{"compound": "cubic HfFe4Pd", "space_group": "F-43m", "method": "r2SCAN meta-GGA", "net magnetic moment [μB per formula unit]": 9.51}
{"compound": "L12 Pt3Fe", "space_group": "Pm-3m", "method": "r2SCAN meta-GGA", "remark": "other calculations of this phase find no net moment", "magnetic moment per formula unit [μB]": 4.71}
{"compound": "tetragonal V3Mn4Fe", "space_group": "P4/mmm", "method": "r2SCAN meta-GGA", "magnetic moment [μB per formula unit]": 6.86}
{"compound": "hexagonal Sc3Pd2CuAl3", "space_group": "P-62m", "method": "r2SCAN meta-GGA", "magnetic moment [μB/formula unit]": 0.00}
{"compound": "triclinic HgSeO2F", "space_group": "P-1", "method": "r2SCAN+rVV10", "net moment per formula unit [μB]": 0.00}
{"compound": "triclinic Fe4P2O11", "space_group": "P-1", "method": "GGA-PBEsol", "remark": "not the ground state", "total spin moment [μB/formula unit]": 17.91}
{"compound": "Ag12Al11AsSe12S12", "space_group": "P1", "method": "r2SCANh", "total magnetic moment [μB/formula unit]": 0.00}
{"compound": "Tl2GaAlTe4", "space_group": "I-42m", "method": "r2SCAN meta-GGA", "magnetic moment [μB/formula unit]": 0.00}
{"compound": "CoVO3", "space_group": "R-3", "method": "DFT-LDA", "remark": "other calculations of this phase find no net moment", "total spin moment [μB per formula unit]": 2.00}
{"compound": "orthorhombic EuAl2Se4", "space_group": "Cccm", "method": "PBE+U", "total magnetic moment [μB per formula unit]": 7.0}
{"compound": "tetragonal LaCuOSe", "space_group": "P4/nmm", "method": "r2SCAN meta-GGA", "total spin moment [μB/formula unit]": 0.00}
{"compound": "cubic MoSeI", "space_group": "F-43m", "method": "rev-vdW-DF2", "total magnetic moment [μB/formula unit]": 0.00}